Simulation summary

monoclinic Co4BP3 (Pm); DFT-r2SCAN; volume of the conventional unit cell: 83.44 Å³; number of formula units Z: 1
cubic Sr6HfO8 (Fm-3m); r2SCAN+rVV10; cell volume (60 atoms): 1029 Å³
orthorhombic In3BiS2SeTe3 (Imm2); DFT-r2SCAN; unit cell volume (Z = 2): 557.5 Å³
tetragonal IrOCl3 (P42/mnm); r2SCAN+rVV10; conventional cell volume: 402.4 Å³; number of atoms in the cell: 20